Computed values

Compound & Symmetry & Theory & Unit cell volume (hexagonal axes) [Å³] & Number of atoms in the cell \\
\hline
Co$_4$Pd$_8$NiPt$_3$ & R3m & PET-OMat-S (machine-learned potential) & 679.6 & 48 \\